First-principles data

crystal, symmetry, theory, remark, result
La2CuSn6, Amm2, PET-OMAD-S (machine-learned potential), -, volume of the conventional unit cell (18 atoms) 470.8 Å³
NbV2MoSe6, R3, DFT-PBEsol, doubtful, volume of the conventional unit cell (hexagonal axes) 568.9 Å³; number of atoms in the cell 30
Sr2ScPd3Sn4, P-4m2, DFT-r2SCAN, -, volume of the conventional unit cell (10 atoms) 243.5 Å³
Td-niobium iridium tetratelluride, -, r2SCAN+rVV10, -, volume of the conventional unit cell 638.4 Å³; number of atoms in the cell 24
LaNiO2(O2), P-1, r2SCAN+U, -, volume of the conventional unit cell (Z = 1) 77.34 Å³
Sc4Zr, I4/m, r2SCAN+D3(BJ)+SOC, -, volume of the conventional unit cell 238.2 Å³; number of formula units Z 2; volume per atom 23.82 Å³
Ni2BiBr, P-4m2, PET-OMat-S (machine-learned potential), -, volume of the conventional unit cell 87.97 Å³; number of atoms in the cell 4; volume per atom 21.99 Å³
Sc2SeTe2, R-3m, r2SCAN+rVV10, -, "volume of the conventional unit cell (hexagonal axes, Z = 3) 411.8 Å³"